r2SCAN meta-GGA predicts that trigonal Au2BaGa2Sn (space group P-3m1) has a spectral width of the hyperbolic regime of 0.00 eV and an average interband dielectric loss factor ε″ over the 800–2500 nm band of 46.
r2SCAN+rVV10 gives monoclinic C16H15N3O2 (space group Cc) an electron effective mass along the b axis of 1.4 m₀, an effective mass of electrons along the crystallographic c axis of 1.6 m₀ and an effective electron mass along a* of 27 m₀.
r2SCAN+rVV10 with HSE06 band edges gives Hg_S in cinnabar (HgS) (space group P3_221) (at the chemical potential limit most favorable to the defect) (remark: further charges may be stable) a formation energy with the Fermi level at midgap of 1.30 eV.
HSE06 hybrid DFT gives Nd on Cu's site in Cu2Al2SeS3 (space group C2) (remark: 4f levels left out) a transition level ε(+/2+) measured from the VBM of 1.50 eV, a transition level ε(+/2+) measured down from the CBM of 1.35 eV, a transition level ε(0/+) measured from the VBM of 1.82 eV, a donor ionization energy (0/+) of 1.03 eV, an acceptor ionization energy (−/0) of 2.72 eV and a transition level ε(−/0) measured down from the CBM of 0.13 eV.
r2SCAN+rVV10 with HSE06 band edges predicts that the AgAlS2(110)/InF3(10-14) heterointerface has a valence band offset Ev(film) − Ev(substrate) of 4.18 eV and a conduction band offset Ec(film) − Ec(substrate) of 0.93 eV.
SOGGA11-X predicts that rhombohedral ordered In0.6Ga0.2Al0.2As (space group R3m) has a calculated Eg^dir of 2.223 eV.
r2SCAN+SOC predicts that Ba2HfZrSe6 (space group Fm-3m) has a coefficient α of the linear-in-k spin splitting in the conduction band of 0.00 eV Å.
r2SCAN meta-GGA gives orthorhombic CoGeHf (space group Pnma) a bulk resistivity times mean free path along the axis where the product is largest of 40.9 ×10⁻¹⁶ Ω m² and a spin polarization P of the electric current of 47 %.
r2SCAN meta-GGA predicts that neutral Va_Nb in orthorhombic B2NbRu (space group Pnma) has a vacancy-induced Δμ_tot of 0.00 μB.
r2SCAN meta-GGA gives tetragonal Ir4Sb3SnSr2 (space group P-4m2) a 4d-projected local density of states at the Fermi level per eV per strontium atom of 0.31, a 5d-projected local density of states at the Fermi level per eV per iridium atom of 0.44, a 5s-projected local density of states at the Fermi level per eV per tin atom of 0.030, a 5p-projected local density of states at the Fermi level per eV per tin atom of 0.33, a 5s-projected local density of states at the Fermi level per eV per antimony atom of 0.022 and a 5p-projected local density of states at the Fermi level per eV per antimony atom of 0.25.
r2SCAN+rVV10 gives C15H14N2O (space group P-1) a calculated direct gap Eg^dir of 4.08 eV.
r2SCAN with HSE06 band edges gives H_i in triclinic Ag2O7W2 (space group P-1) (Δμ from equilibrium with the host's decomposition products) a ΔEf(q = +1) with the Fermi energy at the VBM of -0.65 eV and a ΔEf(q = -1) with the Fermi energy at the VBM of 3.71 eV.
r2SCAN with HSE06 band edges gives Va_O in triclinic FLa3Mo4O16 (space group P-1) (2i site at (0.45, 0.83, 0.0), under the growth conditions most favorable for the defect) (remark: further charges may be stable) a formation energy with the Fermi level at midgap of 0.21 eV.
r2SCAN meta-GGA predicts that trigonal Ag7Au3Sn (space group P3m1) has a plasma energy ħω_p of 5.28 eV, a Fermi velocity vF (rms) of 8.64 ×10⁵ m/s, a product of resistivity and mean free path of 16.3 ×10⁻¹⁶ Ω m², a ħω_p,min of 4.92 eV, a maximum Drude plasma frequency of 5.94 eV and a ρ × λ (best axis) of 13.1 ×10⁻¹⁶ Ω m².
r2SCAN+SOC predicts that p-type transport in rhombohedral ordered BaSe0.75S0.25 (space group R-3m) has a thermoelectric power (TEP) at 600 K with doping of 1e+18 per cubic centimetre of 665 uV/K, a thermoelectric power (TEP) at 600 K with doping of 1e+19 per cubic centimetre of 468 uV/K, a thermoelectric power (TEP) at 600 K with doping of 1e+20 per cubic centimetre of 278 uV/K and a thermoelectric power (TEP) at 600 K with doping of 1e+21 per cubic centimetre of 126 uV/K.
rigid-ion Morse (force field) predicts that Mg3ZnGe2O8 (space group R-3m) has a vt (polycrystal) of 4.268 km s⁻¹ and a Debye temperature derived from elastic moduli of 651.4 K.
r2SCAN meta-GGA gives monoclinic As4Co2Hf2Pd2Ti (space group Pm) a magnetisation μ0M of 0.091 T and a DOS spin polarization at EF of -65 %.
full matrix elements in PBEsol, on HSE06's bands gives chalcopyrite GeP2Zn (space group I-42d) a μh from full matrix elements of 480 cm²/(V s).
r2SCAN+SOC gives p-type transport in triclinic ordered PbZr0.75Ti0.25O3 (space group P1) a highest power factor normalised by the relaxation time at 300 K of 13 ×10¹⁰ W/(m K² s), a highest power factor normalised by the relaxation time at 600 K of 26 ×10¹⁰ W/(m K² s) and a highest power factor normalised by the relaxation time at 900 K of 30 ×10¹⁰ W/(m K² s).
r2SCAN+rVV10 gives C15 Rh2Y a cohesive energy E_coh of 6.09 eV/atom.
HSE06+SOC predicts that p-type transport in monoclinic Cu2SSeTeZr (space group C2/m) has a highest power factor normalised by the relaxation time at 300 K of 5.7 ×10¹⁰ W/(m K² s), a highest power factor normalised by the relaxation time at 600 K of 11 ×10¹⁰ W/(m K² s) and a highest power factor normalised by the relaxation time at 900 K of 16 ×10¹⁰ W/(m K² s).
r2SCAN+rVV10 and r2SCAN gives In7AlSb8 (space group F-43m) a mean energy of the longitudinal polar phonons of 23 meV.
r2SCAN meta-GGA predicts that tetragonal Ag2Mg4Sr (space group P4_2/mnm) has a mean atomic volume of 23.8 Å³ per atom.
r2SCAN+rVV10 gives monoclinic IrSbSe4 (space group C2/m) a u_rms(Ir) along a at 298 K of 0.090 Å, an Ir rms displacement from equilibrium along b, ⟨u_b²⟩^(1/2), at 298 K of 0.061 Å, a root-mean-square displacement of iridium along the c axis at 298 K of 0.063 Å, a u_rms(Sb) along a at 298 K of 0.104 Å, a Sb rms displacement from equilibrium along b, ⟨u_b²⟩^(1/2), at 298 K of 0.074 Å and a root-mean-square displacement of antimony along the c axis at 298 K of 0.072 Å.